When TbHg [Pm-3m] is calculated with r²SCAN, the superconducting critical temperature Tc at μ* = 0.10 without 4f magnetic moments is 2.1 K and the superconducting critical temperature Tc at μ* = 0.16 without 4f magnetic moments is 1.0 K.